1. Cd2OS in I-42d, #122, conduction electrons: HSE06 + spin-orbit coupling Seebeck coefficient at 600 K (doping 1e+18 per cm³) -348 μV/K, Seebeck coefficient at 600 K (doping 1e+19 per cm³) -166 μV/K, Seebeck coefficient at 600 K (doping 1e+20 per cm³) -52 μV/K
2. AgBiMo4O14 in I4, #79, hole carriers: HSE06 + spin-orbit coupling (remark: The holes are so heavy that they may hop rather than move in bands, which the calculation assumes) Seebeck coefficient at 600 K (doping 1e+18 per cm³) 760 μV/K, Seebeck coefficient at 600 K (doping 1e+19 per cm³) 562 μV/K, Seebeck coefficient at 600 K (doping 1e+20 per cm³) 362 μV/K, Seebeck coefficient at 600 K (doping 1e+21 per cm³) 152 μV/K
3. Cs2UO2Cl4 in C2/m, #12, conduction electrons: HSE06 + spin-orbit coupling (remark: The electrons are so heavy that they may hop rather than move in bands, which the calculation assumes) Seebeck coefficient at 600 K (doping 1e+18 per cm³) -774 μV/K, Seebeck coefficient at 600 K (doping 1e+19 per cm³) -576 μV/K, Seebeck coefficient at 600 K (doping 1e+20 per cm³) -376 μV/K, Seebeck coefficient at 600 K (doping 1e+21 per cm³) -169 μV/K
4. Mo3Te2S4 in P3m1, #156, hole carriers: HSE06 + spin-orbit coupling Seebeck coefficient at 600 K (doping 1e+18 per cm³) -2 μV/K, Seebeck coefficient at 600 K (doping 1e+19 per cm³) -2 μV/K, Seebeck coefficient at 600 K (doping 1e+20 per cm³) -1 μV/K, Seebeck coefficient at 600 K (doping 1e+21 per cm³) 14 μV/K
5. BaHgSn in P6_3/mmc, #194, conduction electrons: r²SCAN + spin-orbit coupling (remark: The undoped crystal's own electrons and holes change the coefficient by 10 μV/K or more up to 10²⁰ per cm³ at 300 K, up to 10²⁰ at 600 K and up to 10²¹ at 900 K, and the second set's often at heavier doping and lower temperature too. Those values hang on the overlap, and on giving electrons and holes the same relaxation time. r2SCAN can close a real gap) Seebeck coefficient at 600 K (doping 1e+18 per cm³) -20 μV/K, Seebeck coefficient at 600 K (doping 1e+19 per cm³) -22 μV/K, Seebeck coefficient at 600 K (doping 1e+20 per cm³) -43 μV/K, Seebeck coefficient at 600 K (doping 1e+21 per cm³) -90 μV/K
6. Er2Si2O7 in C2/m, holes: r²SCAN + spin-orbit coupling Seebeck coefficient at 600 K (doping 1e+18 per cm³) 797 μV/K, Seebeck coefficient at 600 K (doping 1e+19 per cm³) 598 μV/K, Seebeck coefficient at 600 K (doping 1e+20 per cm³) 401 μV/K, Seebeck coefficient at 600 K (doping 1e+21 per cm³) 214 μV/K
7. Ba3ScTe5 in P6_3/mcm, #193, conduction electrons: HSE06 + spin-orbit coupling Seebeck coefficient at 600 K (doping 1e+18 per cm³) 1 μV/K, Seebeck coefficient at 600 K (doping 1e+19 per cm³) 1 μV/K, Seebeck coefficient at 600 K (doping 1e+20 per cm³) 3 μV/K, Seebeck coefficient at 600 K (doping 1e+21 per cm³) 13 μV/K
8. NaCl-type PrN, hole carriers: hybrid DFT (HSE06) Seebeck coefficient at 600 K (doping 1e+18 per cm³) 450 μV/K, Seebeck coefficient at 600 K (doping 1e+19 per cm³) 478 μV/K, Seebeck coefficient at 600 K (doping 1e+20 per cm³) 292 μV/K, Seebeck coefficient at 600 K (doping 1e+21 per cm³) 137 μV/K
9. Sr3P6O6N8 in P-3, #147, hole carriers: r²SCAN + spin-orbit coupling Seebeck coefficient at 600 K (doping 1e+18 per cm³) 672 μV/K, Seebeck coefficient at 600 K (doping 1e+19 per cm³) 473 μV/K, Seebeck coefficient at 600 K (doping 1e+20 per cm³) 275 μV/K, Seebeck coefficient at 600 K (doping 1e+21 per cm³) 86 μV/K
10. Ruddlesden–Popper Sr4Ti3O10, hole carriers: r²SCAN + spin-orbit coupling Seebeck coefficient at 600 K (doping 1e+18 per cm³) 798 μV/K, Seebeck coefficient at 600 K (doping 1e+19 per cm³) 600 μV/K, Seebeck coefficient at 600 K (doping 1e+20 per cm³) 403 μV/K, Seebeck coefficient at 600 K (doping 1e+21 per cm³) 212 μV/K
11. SnSb2Te4 in R-3m, #166, hole carriers: r²SCAN + spin-orbit coupling (remark: The undoped crystal's own electrons and holes change the coefficient by 10 μV/K or more up to 10¹⁸ per cm³ at 300 K, up to 10¹⁹ at 600 K and up to 10²⁰ at 900 K, and the second set's often at heavier doping and lower temperature too. Those values hang on the gap, and on giving electrons and holes the same relaxation time. r2SCAN usually makes a gap too narrow. HSE06 gives these bands a gap of 0.12 eV) Seebeck coefficient at 600 K (doping 1e+18 per cm³) 128 μV/K, Seebeck coefficient at 600 K (doping 1e+19 per cm³) 251 μV/K, Seebeck coefficient at 600 K (doping 1e+20 per cm³) 197 μV/K, Seebeck coefficient at 600 K (doping 1e+21 per cm³) 63 μV/K
12. Cu2ZnSnS4 in I-42m, #121, conduction electrons: HSE06 + spin-orbit coupling Seebeck coefficient at 600 K (doping 1e+18 per cm³) -369 μV/K, Seebeck coefficient at 600 K (doping 1e+19 per cm³) -185 μV/K, Seebeck coefficient at 600 K (doping 1e+20 per cm³) -78 μV/K
13. Ba3Y2WO9 in P-3m1, #164, conduction electrons: r²SCAN + spin-orbit coupling Seebeck coefficient at 600 K (doping 1e+18 per cm³) -736 μV/K, Seebeck coefficient at 600 K (doping 1e+19 per cm³) -538 μV/K, Seebeck coefficient at 600 K (doping 1e+20 per cm³) -343 μV/K, Seebeck coefficient at 600 K (doping 1e+21 per cm³) -158 μV/K
14. HgGeTe in P3m1, #156, hole carriers: r²SCAN + spin-orbit coupling (remark: The undoped crystal's own electrons and holes change the coefficient by 10 μV/K or more up to 10²¹ per cm³ at 300 K, up to 10²¹ at 600 K and up to 10²¹ at 900 K, and the second set's often at heavier doping and lower temperature too. Those values, of which some even have their sign reversed, hang on the overlap, and on giving electrons and holes the same relaxation time. r2SCAN can close a real gap. HSE06 gives these bands no gap) Seebeck coefficient at 600 K (doping 1e+18 per cm³) -11 μV/K, Seebeck coefficient at 600 K (doping 1e+19 per cm³) -11 μV/K, Seebeck coefficient at 600 K (doping 1e+20 per cm³) -11 μV/K, Seebeck coefficient at 600 K (doping 1e+21 per cm³) -9 μV/K
15. AgMg2AlS4 in I-42m, #121, conduction electrons: r²SCAN + spin-orbit coupling Seebeck coefficient at 600 K (doping 1e+18 per cm³) -414 μV/K, Seebeck coefficient at 600 K (doping 1e+19 per cm³) -223 μV/K, Seebeck coefficient at 600 K (doping 1e+20 per cm³) -77 μV/K
16. Hg2P3Cl in C2/c, #15, conduction electrons: HSE06 + spin-orbit coupling Seebeck coefficient at 600 K (doping 1e+18 per cm³) -510 μV/K, Seebeck coefficient at 600 K (doping 1e+19 per cm³) -314 μV/K, Seebeck coefficient at 600 K (doping 1e+20 per cm³) -141 μV/K, Seebeck coefficient at 600 K (doping 1e+21 per cm³) -62 μV/K
17. CsNaSe in P4/nmm, #129, hole carriers: r²SCAN + spin-orbit coupling Seebeck coefficient at 600 K (doping 1e+18 per cm³) 646 μV/K, Seebeck coefficient at 600 K (doping 1e+19 per cm³) 449 μV/K, Seebeck coefficient at 600 K (doping 1e+20 per cm³) 260 μV/K, Seebeck coefficient at 600 K (doping 1e+21 per cm³) 133 μV/K
18. Cu2CdGeSe3S in Cm, electrons: HSE06 + spin-orbit coupling Seebeck coefficient at 600 K (doping 1e+18 per cm³) -318 μV/K, Seebeck coefficient at 600 K (doping 1e+19 per cm³) -144 μV/K, Seebeck coefficient at 600 K (doping 1e+20 per cm³) -65 μV/K
19. Sr2(NO3)(OH)3 in P-62m, #189, hole carriers: HSE06 + spin-orbit coupling (remark: The holes are so heavy that they may hop rather than move in bands, which the calculation assumes) Seebeck coefficient at 600 K (doping 1e+18 per cm³) 860 μV/K, Seebeck coefficient at 600 K (doping 1e+19 per cm³) 661 μV/K, Seebeck coefficient at 600 K (doping 1e+20 per cm³) 463 μV/K, Seebeck coefficient at 600 K (doping 1e+21 per cm³) 266 μV/K
20. ordered CdSe0.5S0.5 in I-42d, #122, conduction electrons: r²SCAN + spin-orbit coupling Seebeck coefficient at 600 K (doping 1e+18 per cm³) -324 μV/K, Seebeck coefficient at 600 K (doping 1e+19 per cm³) -147 μV/K, Seebeck coefficient at 600 K (doping 1e+20 per cm³) -46 μV/K
21. ordered Ba0.5Sr1.5Si in Pmc2_1, #26, hole carriers: HSE06 + spin-orbit coupling Seebeck coefficient at 600 K (doping 1e+18 per cm³) 500 μV/K, Seebeck coefficient at 600 K (doping 1e+19 per cm³) 340 μV/K, Seebeck coefficient at 600 K (doping 1e+20 per cm³) 168 μV/K
22. stannite Cu2HgGeS4 in I-42m, #121, conduction electrons: r²SCAN + spin-orbit coupling (remark: The undoped crystal's own electrons and holes change the coefficient by 10 μV/K or more up to 10¹⁸ per cm³ at 600 K and up to 10¹⁹ at 900 K, and the second set's often at heavier doping and lower temperature too. Those values hang on the gap, and on giving electrons and holes the same relaxation time. r2SCAN usually makes a gap too narrow. HSE06 gives these bands a gap of 1.09 eV) Seebeck coefficient at 600 K (doping 1e+18 per cm³) -206 μV/K, Seebeck coefficient at 600 K (doping 1e+19 per cm³) -136 μV/K, Seebeck coefficient at 600 K (doping 1e+20 per cm³) -71 μV/K
23. SrTi(AsO4)2 in C2/m, #12, hole carriers: r²SCAN + spin-orbit coupling Seebeck coefficient at 600 K (doping 1e+18 per cm³) 770 μV/K, Seebeck coefficient at 600 K (doping 1e+19 per cm³) 572 μV/K, Seebeck coefficient at 600 K (doping 1e+20 per cm³) 374 μV/K, Seebeck coefficient at 600 K (doping 1e+21 per cm³) 178 μV/K
24. vacancy-ordered double perovskite Cs2SnCl6 in Fm-3m, #225, conduction electrons: HSE06 + spin-orbit coupling Seebeck coefficient at 600 K (doping 1e+18 per cm³) -504 μV/K, Seebeck coefficient at 600 K (doping 1e+19 per cm³) -308 μV/K, Seebeck coefficient at 600 K (doping 1e+20 per cm³) -132 μV/K